| formula | symmetry | system | method | calculated bandgap energy [eV] |
|---|---|---|---|---|
| ZrTaCP | P4/mmm | - | LAK | 0.00 |
| rhombohedral KNO3 (potassium nitrate) | No. 160 | at a pressure of 16 GPa | GW (G0W0 from PBE) | 6.39 |